Computed values

VNb2W3 (space group P4/mmm) was studied in r2SCAN+SOC, where its calculated VBM–CBM gap equals 0.00 eV.
Within r2SCAN+U, Cu4GeO6 (space group #21) is found to have a magnetic moment per atom of 0.00 μ_B/atom.
Within r2SCAN+rVV10 shifted to the HSE06 gap, CsAgCl4 (space group #15) is found to have a calculated E_onset − Eg of 0.10 eV, a direct absorption onset at α = 10 μm⁻¹ of 2.40 eV, a direct optical absorption coefficient α at λ = 589 nm of 0.00 per μm and a limiting efficiency of a 0.5-micrometre-thick solar cell based on the direct absorption spectrum of 17.1 %.
Ba2ZnTeO6 (space group R-3m) was studied in DFT-r2SCAN, where its mean Ba Bader volume equals 22.5 Å³, its mean Zn Bader volume equals 8.7 Å³, its mean Te Bader volume equals 8.2 Å³ and its mean O Bader volume equals 13.2 Å³.
Within vdW-DF3-opt2, Ti2CS MAX phase is found to have a cell parameter a of 3.184 Å and a lattice parameter c of 11.201 Å. As measured, it has a = 3.21, c = 11.2 Å (hexagonal).
Within r2SCAN with HSE06 band edges, Ti vacancy in La2Ti2SiO9 (space group C2/m) (site 4g at 0 0.24 0, in the growth that favours it most) is found to have a defect formation energy of the -3 charge state for EF at the valence band edge of 10.67 eV and a defect formation energy of the -4 charge state for EF at the valence band edge of 12.32 eV.
C14H14IN3O2 (space group #2) was studied in r2SCAN+rVV10, where its calculated minimum direct band gap with spin-orbit coupling equals 3.49 eV.
KRuO3 (space group #148) ((0001) biaxial strain, ε = +1.5%) was studied in OFR2, where its calculated VBM–CBM gap equals 0.00 eV.
Within DFT (LDA), ScIrCoIn (space group F-43m) (remark: doubtful: it includes the strain energy of another functional's geometry) is found to have a heat of formation of -0.49 eV atom⁻¹.
Within DFT-r2SCAN, Li3SnB5O10 (space group #2) is found to have a heat of formation of -2.41 eV atom⁻¹.
A Fe_{Zn} center in Cd2ZnSe3 (space group #44) was studied in r2SCAN+rVV10 with HSE06 band edges, where its E(+/0) - E_VBM equals 0.76 eV and its E_CBM - E(+/0) equals 0.95 eV.
Na3Ac2USe6 (space group #12) was studied in r2SCAN+rVV10, where its mean atomic volume equals 28.9 Å³ per atom.
Within MS2, Ba2YAsO6 (space group #225) (in the Ba2ScAsO6 lattice) is found to have a calculated lowest direct band-gap energy E_dir of 4.697 eV.
O vacancy in Sr2InNbO6 (space group P21/c) (site 4e at 0.26 0.73 0.46) was studied in r2SCAN with HSE06 band edges, where its number of unpaired electrons (q = +2) equals 0.00, its number of unpaired electrons (q = +1) equals 1, its number of unpaired electrons (q = 0) equals 0.00 and its number of unpaired electrons (q = -1) equals 1.
Within DFT-r2SCAN, Cu3BS4 (space group #121) is found to have a mean atomic volume of 15.7 Å³ per atom.
Within DFT-HSE06, a S_{C} center in Ta2GaC MAX phase (space group #194) (1-in-8 replacement) is found to have a N(E) within ~0.4 eV of EF of 0.326 states/eV per atom.
Within MACE-MPA-0 (machine-learned potential), MnCu4ZnGaSn (space group P4/mmm) is found to have a mean atomic volume of 14.4 Å³ per atom.
Within DFT-r2SCAN, Ta3Sb (space group P4/mmm) is found to have a ρλ along the worst axis of 15.5 ×10⁻¹⁶ Ω m².
EuNiSi2 (space group #63) was studied in DFT-r2SCAN, where its log-log slope of magnetic moment versus volume equals 0.06 and its bulk modulus (K) equals 103 GPa.
Within DFT-r2SCAN, SrLaCu2Sb2 (space group #164) is found to have a mean atomic volume of 25.5 Å³ per atom.
TaFeRuIr (space group #47) was studied in DFT-r2SCAN, where its Re εr at 633 nm wavelength equals 13 and its optical dielectric constant (imaginary part, 633 nm) equals 25.
FeSO4·2H2O (space group Pccn) was studied in r2SCAN+U, where its energy above the convex hull equals 21 meV/atom and its ρ equals 2.80 g/cc.
Within DFT-r2SCAN, CaPd4In3 (space group #123) is found to have a ρλ along the worst axis of 11.2 ×10⁻¹⁶ Ω m².
cubic BaO(100) on an orthorhombic AlInN2(100) [wurtzite (11-20)] substrate was studied in r2SCAN+rVV10, where its work of interfacial separation equals 2.04 J m-2, its shortest distance across the interface equals 1.87 Å and its interfacial dipole energy equals -4.39 eV.
UCoP2 (space group #129) was studied in DFT-r2SCAN, where its DOS at the Fermi level (SOC included) equals 0.65 per eV per atom.
A v_{F} center in AgBiF4 (space group #123) was studied in r2SCAN with HSE06 band edges, where its ZPL (h⁺ capture at q = -1) equals 2.59 eV, its reorganization energy for hole capture by the q = -1 defect equals 1.23 eV, its average phonon energy for hole capture in charge state -1 equals 30 meV, its lower bound on the Huang–Rhys factor S for hole capture in charge state -1 equals 40.9, its classical hole capture barrier from the configuration coordinate diagram (initial charge -1) equals 0.37 eV and its luminescence peak if a centre of charge -1 captures a hole radiatively equals 1.36 eV.
Au7In2Ge2 (space group #12) was studied in DFT-r2SCAN, where its DOS at the Fermi level (SOC included) equals 0.30 per eV per atom.
Ti3Nb3Ga2 (space group R32) was studied in DFT-PBEsol, where its magnetic moment per atom equals 0.00 μ_B/atom.
Within DFT-r2SCAN, La2ZnAl3 (space group Fmmm) is found to have an electric field gradient Vzz at Zn of 7.48 ×10²¹ V/m², a zinc electric field gradient (EFG) asymmetry parameter of 0.01, a magnitude of the Zn quadrupole coupling constant of 22.1 MHz and a highest pure quadrupole resonance frequency of zinc of 6.62 MHz.
Ba2MgAu7 (space group #115) was studied in DFT-r2SCAN, where its mean atomic volume equals 24.3 Å³ per atom.
Within DFT-r2SCAN, Bi3NbO7 (space group #2) is found to have an average net Bader charge per Bi atom of 1.96 e, an average net Bader charge per Nb atom of 2.89 e and an average net Bader charge per O atom of -1.25 e.
Within DFT-HSE06, Bi2S3 (space group P21/m) (on the lattice of Bi2Se3) is found to have a calculated VBM–CBM gap of 1.76 eV. Measurements on unstrained Bi2S3 (Pnma) find a band gap of 1.3 eV (298 K).